Computed values

Crystal; Space group; Functional; Result
NbZr2CN2; P-3m1, #164; revTPSS; unit cell volume (6 atoms) 71.05 Å³
Zn2Cd4SeS3Te2; C2, #5; r²SCAN+D4; unit cell volume (24 atoms) 637.5 Å³
Ta3HfO8; P4/mmm, #123; SevenNet-0 (machine-learned potential); "unit cell volume (12 atoms) 127.6 Å³; volume per atom 10.63 Å³"
Ti2SnSe6; C2/m, #12; rVV10; "unit cell volume 447.5 Å³; number of atoms in the cell 18"